DFT results

Q: What does r2SCAN+rVV10 give for CsNd2Ag3Te5 (Cmcm)?
A: The conduction-band density-of-states effective mass is 0.63 m_e, the electron effective density of states (Nc) at 300 K is 1.3e+19 cm^-3, the ΔE to next CB is 0.00 eV, the hole effective mass is 0.39 m_e, the density-of-states mass md* for holes is 0.49 m_e and the Nv at 300 K is 8.5e+18 cm^-3.